DFT results

Formula & Space group & Case & Functional & Result \\
\hline
Cu2HgSnTe3Se & #8 & electron carriers & HSE06 + SOC & 300 K Seebeck coefficient when doped to 1e+18 carriers per cubic centimeter -266 μV/K; 300 K Seebeck coefficient when doped to 1e+19 carriers per cubic centimeter -114 μV/K; 300 K Seebeck coefficient when doped to 1e+20 carriers per cubic centimeter -39 μV/K \\
Ta3O7F & Cmmm & holes & HSE06 + SOC & 300 K Seebeck coefficient when doped to 1e+18 carriers per cubic centimeter 680 μV/K; 300 K Seebeck coefficient when doped to 1e+19 carriers per cubic centimeter 482 μV/K; 300 K Seebeck coefficient when doped to 1e+20 carriers per cubic centimeter 288 μV/K; 300 K Seebeck coefficient when doped to 1e+21 carriers per cubic centimeter 109 μV/K \\